Crystal & Symmetry & Method & Result \\
\hline
FrAlF$_{4}$·2H$_{2}$O & C2/c & r2SCAN & hole effective mass at 11° from [101] 6.3 mₑ; effective mass of holes in the b direction 15 mₑ; hole effective mass at 6° from [10$\bar{1}$] 32 mₑ \\
CsSb4O6I & P6/mmm & r²SCAN+rVV10 & ab-plane hole mass 0.60 mₑ; c-axis hole effective mass 6.8 mₑ \\